First-principles data

[MACE-MPA-0 (machine-learned potential)] Mg2PtO4 in Cmmm: conventional cell volume = 161.2 Å³, number of formula units Z = 2
[HSE06 hybrid DFT] Sn₂BeMgAs₄ in I4̄: conventional cell volume (Z = 2) = 395.9 Å³